Computed values

triclinic AlGaMgS2SeTe (P1) | PBEsol | E_f: -0.85 eV per atom
tetradymite-type Sb2Te2Se (R-3m) | r²SCAN+rVV10 | E_exf: 19.3 meV/Å² | E_exf (no vdW term): 5.4 meV/Å²
tetragonal Ba2CuO6U (I4/mmm) | HSE06 | theoretical direct band gap: 3.16 eV | theoretical band gap in the presence of spin-orbit coupling: 3.03 eV
hexagonal Al2P2Sr (P63/mmc), temp. 300 K | r²SCAN | phonon frequency below which 50% of the heat is carried: 75 cm-1 | phonon frequency below which 90% of the heat is carried: 199 cm-1
CaYbHg2Sn2 (P3m1) | HSE06 | theoretical band gap Eg: 0.00 eV
cubic ordered Hf0.25Zr0.75C (Pm-3m) | PBEsol+SOC | ħω_p: 3.1 eV | rms Fermi velocity √⟨v_F²⟩: 0.60 ×10⁶ m/s | N(EF) for both spins: 0.13 per eV per atom | electron–phonon coupling constant λ: 0.16 | electron-phonon coupling parameter for transport: 0.19 | median phonon energy weighted by α_tr²F(ω)/ω: 58 meV
Cs2CdU3O12 (R-3m) | r²SCAN | magnetic moment: 0.10 μB/atom
hexagonal Si3N4(11-20)/orthorhombic Ag2SO4(111) | r²SCAN+rVV10 | work of separation per unit area: 2.34 J/m² | closest atomic contact across the interface: 1.68 Å | interfacial dipole: 1.77 eV
tetragonal AlAu3Pd4 (I4/mmm) | r²SCAN | stiffness coefficient c11: 215 GPa | stiffness coefficient c12: 125 GPa | stiffness coefficient c13: 163 GPa | stiffness coefficient c33: 202 GPa | stiffness coefficient c44: 79.3 GPa | stiffness coefficient c66: 38.6 GPa
monoclinic AsCdFO2 (P21/m) | r²SCAN | electric field gradient (EFG) Vzz at cadmium nuclei: 8.59 ×10²¹ V/m² | cadmium electric field gradient (EFG) asymmetry parameter: 0.35 | electric field gradient (EFG) Vzz at arsenic nuclei: -28.4 ×10²¹ V/m² | arsenic electric field gradient (EFG) asymmetry parameter: 0.58 | As quadrupolar coupling constant CQ (absolute value): 214 MHz | highest As NQR frequency: 113 MHz
tetragonal BrOPr (P4/nmm), v_Pr center, optimal growth conditions for forming the defect | r²SCAN+rVV10 with HSE06 band edges | formation energy E_f of the defect with charge -3 for a Fermi level at the top of the valence band: 10.14 eV
monoclinic AgGeS2Se (C2/m) | r²SCAN+rVV10 | stiffness coefficient c44: 19.5 GPa | stiffness coefficient c55: 8.2 GPa | stiffness coefficient c66: 7.8 GPa | stiffness coefficient c15: 2.5 GPa | stiffness coefficient c25: 3.6 GPa | stiffness coefficient c35: -0.2 GPa
cubic Ge(111)/trigonal CaMg2N2(0001) | r²SCAN+rVV10 | work of separation per unit area: 1.38 J/m² | closest atomic contact across the interface: 1.91 Å | interfacial dipole: 2.03 eV
IrAsSe (P213) | r²SCAN | static k value: 18.6
TlVW2O8 (P-3m1) | r²SCAN+U shifted to the HSE06 gap | n(E ⊥ c) at 589 nm: 1.94 | index of refraction for c-polarized light (589 nm): 1.96
cubic FeTi (Pm-3m), electrons as charge carriers | HSE06+SOC | thermopower S with 1e+18 carriers/cm³ at 600 K: 5 μV K⁻¹ | thermopower S with 1e+19 carriers/cm³ at 600 K: 5 μV K⁻¹ | thermopower S with 1e+20 carriers/cm³ at 600 K: 5 μV K⁻¹ | thermopower S with 1e+21 carriers/cm³ at 600 K: 4 μV K⁻¹
apatite-type Ba5ClO15Os3 | r²SCAN | phonon cutoff frequency: 942 cm-1 | highest long-wavelength LO phonon frequency ωLO: 942 cm-1 | centroid of the phonon DOS: 319 cm-1 | Debye temperature from the first moment of the phonon density of states: 612 K | maximum phonon gap width Δω_max: 145 cm-1 | E_ZPE: 59.3 meV atom⁻¹
monoclinic La2MnO6Sr (P21) | r²SCAN+U | largest site-resolved magnetic moment: 2.57 μ_B | μ_0M_s: 0.00 T | magnetic energy difference ΔE = E_other − EFM (lowest-energy other order): -0.9 meV per magnetic atom
tetragonal AlSb (P42/mnm), holes in the valence band | r²SCAN+SOC (remark: The undoped crystal's own electrons and holes change the coefficient by 10 μV/K or more up to 10¹⁸ per cm³ at 900 K, and the second set's often at heavier doping and lower temperature too. Those values hang on the gap, and on giving electrons and holes the same relaxation time. r2SCAN usually makes a gap too narrow. HSE06 gives these bands a gap of 1.12 eV) | peak τ-scaled power factor σS²/τ at room temperature: 4.3 ×10¹⁰ W/(m K² s) | peak τ-scaled power factor σS²/τ at 600 K: 14 ×10¹⁰ W/(m K² s) | peak τ-scaled power factor σS²/τ at 900 K: 30 ×10¹⁰ W/(m K² s)
trigonal C2Cr3Ga2Ti (P3m1) | r²SCAN | electric field gradient (EFG) Vzz at titanium nuclei: 2.15 ×10²¹ V/m² | titanium electric field gradient (EFG) asymmetry parameter: 0.00 | Ti quadrupolar coupling constant CQ (absolute value): 12.9 MHz | highest Ti NQR frequency: 2.76 MHz
monoclinic C10H12N2O6SZn (C2/c) | r²SCAN+rVV10 | B/G: 2.70 | longitudinal acoustic velocity: 4.18 km s⁻¹ | transverse sound velocity: 2.08 km s⁻¹ | Debye velocity: 2.34 km s⁻¹ | θD: 327 K | glass limit of κ_lat: 1.0 W/mK
Al2NAs (R-3m) | PET-OMat-S (machine-learned potential) | E_f: -0.20 eV per atom
cubic TeZn (F-43m) | r²SCAN | hole Fröhlich coupling constant: 0.50 | Fröhlich coupling constant αe: 0.24
cubic Ag3NaS4Ti (P-43m) | r²SCAN | S quadrupolar coupling constant CQ (absolute value): 4.69 MHz | highest S NQR frequency: 2.34 MHz